DFT results

Mn-Fe-Co-Ni compound Mn₂Fe₄CoNi (P4mm) by SevenNet-l3i5 (machine-learned potential) (remark: doubtful: it relaxed to a cell whose proportions differ from the given one's by over 8%) -> cell volume (8 atoms) 89.24 Å³
francium rubidium potassium bromide (FrRbK₂Br₄) (P2/m) by PBEsol -> cell volume V 319.0 Å³, number of atoms in the cell 8
Ta4NbC5 (C2/m) by PBEsol -> volume of the conventional unit cell (20 atoms) 219.3 Å³
cobalt manganese oxide (CoMnO₄) (I4₁md) by r2SCAN+U -> unit-cell volume 213.8 Å³, number of atoms in the cell 24, volume per atom 8.910 Å³
lanthanum bismuth indium oxide (LaBi₃In₄O₁₂) (Pm) by SevenNet-0 (machine-learned potential) -> volume of the conventional unit cell (20 atoms) 286.6 Å³, volume per atom 14.33 Å³
Zn₃La₃SiGe₂ (R32) by r2SCAN+SOC -> volume of the unit cell (hexagonal axes) 621.1 Å³, number of atoms in the cell 27
rutile TiO₂ by optB86b-vdW -> unit cell volume (Z = 2) 63.10 Å³
Cu2InAlS3Se (P1) by PBEsol -> cell volume 160.9 Å³, number of formula units Z 1
Ca₈N₂Sb₂TeSe (Amm2) by MACE-MPA-0 (machine-learned potential) -> unit-cell volume (28 atoms) 716.6 Å³
ScSbSe₃ (P2₁/m) by PBEsol -> volume of the conventional unit cell 265.1 Å³, number of formula units Z 2
C15H17FN2O5 (P21) by r2SCAN+rVV10 -> cell volume V (Z = 2) 726.4 Å³, volume per atom 9.080 Å³
La-Y-Rh compound La₃YRh₈ (R3m) by r2SCAN -> cell volume (hexagonal axes) 662.8 Å³, number of formula units Z 3, volume per atom 18.41 Å³
technetium arsenide (TcAs₃) (Pnma) by HSE06 -> unit-cell volume 289.1 Å³, number of formula units Z 4
Ba₄O₃I₂ (C222) by r2SCAN+rVV10 -> unit cell volume (Z = 2) 548.8 Å³
hafnium lead oxide (HfPbO₄) (Cmmm) by PET-OMAD-S (machine-learned potential) -> cell volume (Z = 2) 159.3 Å³
YPt2Si (Pnma) by r2SCAN -> unit cell volume (Z = 4) 279.0 Å³
Pb7O4(BO3)Br3 (C2/c) by HSE06+D3 -> conventional cell volume 2959 Å³, number of formula units Z 8, volume per atom 20.55 Å³
V-Fe-Co-Rh compound VFeCoRh (Pmmm) by PBEsol -> cell volume V (Z = 1) 46.38 Å³
Bi₂Sc₄SeS (I4̄m2) by HSE06 -> unit cell volume (16 atoms) 368.8 Å³
barium magnesium molybdenum oxide (BaMgMo₃O₈) (P6₃mc) by r2SCAN -> cell volume V (Z = 2) 385.6 Å³, volume per atom 14.83 Å³
Pt₄Rh₂OsNi₂Co (P4mm) by r2SCAN -> cell volume V (Z = 1) 135.9 Å³
Ca-Pb compound CaPb₃ (Pm3̄m) by LDA -> unit cell volume (4 atoms) 110.1 Å³, volume per atom 27.54 Å³
TiMnSb (P4/nmm) by MS0 -> unit cell volume (6 atoms) 101.9 Å³
BiSbSe2Te (R3m) by r2SCAN+D3(BJ) -> volume of the conventional unit cell (hexagonal axes) 446.7 Å³, number of formula units Z 3